{"formula": "rhombohedral VCd₃Cl₈", "sg": "R-3m", "xc": "r²SCAN+U+rVV10 shifted to the HSE06 gap", "refractive index at long wavelengths": 1.86, "electronic permittivity": 3.45, "refractive index at 589 nm": 1.89, "birefringence at long wavelengths": 0.061, "birefringence at 589 nm": 0.069, "Abbe number": 34}
{"formula": "orthorhombic TlF₃ (thallium(III) fluoride)", "sg": "Pnma", "xc": "DFT-r2SCAN", "shear modulus [GPa]": 34.7, "Young's modulus [GPa]": 90.0, "Poisson ratio": 0.30, "density [g/cm³]": 8.67, "hydrostatic bulk modulus [GPa]": 65.2, "universal anisotropy index": 1.9, "measured": "density 8.65 g/cm³ (298 K)"}
{"formula": "tetragonal VAgBaNaSe₄", "sg": "I-4", "xc": "DFT-r2SCAN", "volume [Å³/atom]": 27.5}
{"formula": "rhombohedral Cr₂NiGeO₆", "sg": "R3", "xc": "r²SCAN+U and HSE06", "highest polar longitudinal frequency [cm-1]": 733}
{"formula": "Ca5Rh2", "sg": "C2/m", "xc": "DFT-r2SCAN", "states at the Fermi level [per eV per atom]": 0.61}
{"formula": "trigonal HgLa₂I₆", "sg": "P-31m", "xc": "r²SCAN+rVV10", "quadrupole coupling size (I) [MHz]": 162, "highest NQR line (I) [MHz]": 48.2}
{"formula": "fcc scandium", "xc": "DFT-r2SCAN", "interband ε2 (0.5 eV)": 22, "interband ε2 (0.75 eV)": 32, "interband ε2 (1 eV)": 28, "interband ε2 (1.25 eV)": 26, "interband ε2 (1.5 eV)": 17, "interband ε2 (2 eV)": 11}
{"formula": "tetragonal AuNa₅O₂Se", "sg": "P4/mmm", "xc": "DFT-r2SCAN", "energy of formation [eV/atom]": -1.24}
{"formula": "rhombohedral RhNaSeS", "sg": "R3m", "xc": "DFT-r2SCAN", "energy above hull [meV/atom]": 38, "cohesive energy [eV/atom]": 3.86, "density [g/cm³]": 5.08}
{"formula": "antifluorite Rb2O", "sg": "Fm-3m", "case": "at 1 GPa", "xc": "GW (G0W0@HSE06)", "calculated smallest direct gap [eV]": 4.161}
{"formula": "orthorhombic ZnNi₂Ca₂", "sg": "Immm", "xc": "DFT-r2SCAN", "unscreened plasma energy of free electrons [eV]": 4.63, "least unscreened plasma energy over polarisations [eV]": 3.91, "lowest plasmon [eV]": 6.16, "plasmonic quality −ε1/ε2 at 633 nm": 0.26, "sunlight absorbed by an opaque piece [%]": 41, "daylight through a 10 nm film [%]": 32}
{"formula": "orthorhombic CuCaAsO₄", "sg": "Imma", "case": "p-type carriers", "xc": "r²SCAN + SOC", "Seebeck coefficient at 300 K (doping 1e+18 per cm³) [μV/K]": 583, "Seebeck coefficient at 300 K (doping 1e+19 per cm³) [μV/K]": 386, "Seebeck coefficient at 300 K (doping 1e+20 per cm³) [μV/K]": 200, "Seebeck coefficient at 300 K (doping 1e+21 per cm³) [μV/K]": 70}
{"formula": "orthorhombic Zn₃PtIr₂Y₂La", "sg": "Amm2", "xc": "DFT-r2SCAN", "field gradient Vzz (La) [×10²¹ V/m²]": 3.96, "quadrupole coupling size (La) [MHz]": 19.7, "highest NQR line (La) [MHz]": 4.11, "field gradient Vzz (Y) [×10²¹ V/m²]": 3.19, "field gradient's asymmetry (Y)": 1}
{"formula": "tetragonal AuRhFe₂", "sg": "P4/mmm", "xc": "DFT-r2SCAN", "remark": "metallic, and in good metals electrons carry most of the heat", "bulk over shear modulus": 2.56, "longitudinal sound speed [km/s]": 4.84, "transverse sound speed [km/s]": 2.45, "mean sound speed [km/s]": 2.75, "Debye temperature [K]": 339, "minimum lattice thermal conductivity [W/(m K)]": 0.93}
{"formula": "rhombohedral FeMn₃", "sg": "R-3m", "xc": "DFT-r2SCAN", "calculated band gap [eV]": 0.00}
{"formula": "K3PdF6", "sg": "P21/c", "xc": "DFT-r2SCAN", "mean electron mass [m_e]": 14.00}
{"formula": "orthorhombic GaZnCuNb", "sg": "Pmmm", "xc": "DFT-r2SCAN", "field gradient Vzz (Ga) [×10²¹ V/m²]": 10.3, "field gradient's asymmetry (Ga)": 0.13, "quadrupole coupling size (Ga) [MHz]": 42.4, "highest NQR line (Ga) [MHz]": 21.3}
{"formula": "tetragonal AuPtY", "sg": "I4mm", "xc": "DFT-r2SCAN", "states at the Fermi level [per eV per atom]": 0.40}
{"formula": "triclinic In₂TlCsICl₃", "sg": "P1", "case": "P1 configuration, 45% heteroatomic pairs", "xc": "PET-MAD-S 1.6 (machine-learned potential)", "volume [Å³/atom]": 36.6}
{"formula": "cubic AlBaF₆", "sg": "Fm-3m", "xc": "SevenNet-l3i5 (machine-learned potential)", "lowest optical phonon at the zone centre (negative if imaginary) [cm⁻¹]": -94.15}
{"formula": "Cr3Ir5", "sg": "Cmmm", "xc": "DFT-r2SCAN", "volume [Å³/atom]": 13.7}
{"formula": "tetragonal Pd₅LaSrGe₂", "sg": "P4/mmm", "xc": "DFT-r2SCAN", "unscreened plasma energy of free electrons [eV]": 4.66, "least unscreened plasma energy over polarisations [eV]": 4.37, "lowest plasmon [eV]": 11.37, "plasmonic quality −ε1/ε2 at 633 nm": 0.33, "sunlight absorbed by an opaque piece [%]": 43, "daylight through a 10 nm film [%]": 35}
{"formula": "hexagonal TbCsS₂", "sg": "P6₃/mmc", "xc": "DFT-HSE06", "remark": "4f levels left out", "calculated band gap [eV]": 3.06}
{"formula": "niobium iron antimonide half-Heusler", "case": "(001)-plane biaxial strain: -3%, cell clamped out of plane", "xc": "DFT-r2SCAN", "calculated smallest direct gap [eV]": 1.444}